First-principles data

According to DFT-HSE06, a neutral Ni vacancy (next to 4 Se and 2 Te) in a sheet of Ni2TeSe3 (36-atom cell) has an electron work function of 4.88 eV.
According to r2SCAN+SOC, the (10-10) CuRh₃Ti₂ surface (space group P-3m1, no. 164) (11.1 Å film) has an electron work function of 4.07 eV.
At the DFT-r2SCAN level, the (0001) Zr₃AlN₂ surface (space group P6₃/mmc, no. 194) (Zr-terminated, with N, Zr and N beneath) shows an electron work function of 4.46 eV.
At the DFT-r2SCAN level, the (110) body-centered cubic vanadium surface shows an electron work function of 4.87 eV. In experiments on V (Im-3m), the work function is 4.11 eV (approximate, photoelectric threshold).